According to r²SCAN+U, tetragonal Sr2NiRuO6 in No. 87 has a cell volume V of 240.2 Å³ and a number of atoms in the cell of 20. At the optB88-vdW level, TiSnPtS6 in P3m1 shows a cell volume V (9 atoms) of 186.2 Å³ and a volume per atom of 20.69 Å³.